Computed values

[DFT-PBEsol] Zr3WN4 (Pm-3m, #221): cell volume = 90.15 Å³, number of atoms in the cell = 8
[SevenNet-l3i5 (machine-learned potential)] TiPtNiAl3 (Amm2, #38) (remark: doubtful: it relaxed to a cell whose proportions differ from the given one's by over 8%): unit-cell volume (Z = 2) = 170.5 Å³
[r²SCAN+rVV10] Ba2Se3 (Cmc21, #36): unit cell volume (Z = 4) = 653.0 Å³
[DFT (r2SCAN)] CaPbF6 (Fm-3m, #225): cell volume = 641.0 Å³, number of formula units Z = 4, volume per atom = 20.03 Å³
[DFT (r2SCAN)] Sr2In3N2 (I4/mmm, #139): unit cell volume = 300.4 Å³, number of formula units Z = 2
[r²SCAN+rVV10] AuGeAsTe (R3m, #160): unit-cell volume (hexagonal axes) = 324.2 Å³, number of atoms in the cell = 12
[MACE-MPA-0 (machine-learned potential)] AuGaSe2 (P3m1): cell volume V = 105.4 Å³, number of formula units Z = 1, volume per atom = 26.34 Å³
[DFT-PBEsol] Li2InCd (Fm-3m, #225): volume of the unit cell = 285.5 Å³, number of atoms in the cell = 16, volume per atom = 17.84 Å³
[SCAN+rVV10] MoWO4Cl4 (Pm, #6): unit-cell volume (10 atoms) = 234.7 Å³
[r²SCAN+D4+SOC] KHF2 (R-3m): conventional cell volume (hexagonal axes, Z = 3) = 202.6 Å³, volume per atom = 16.88 Å³
[DFT (r2SCAN)] La2AcNpO8 (Cmcm, #63): cell volume V (48 atoms) = 736.8 Å³
[HSE12s] V3Rh2Pt (P4/mmm): cell volume (6 atoms) = 79.85 Å³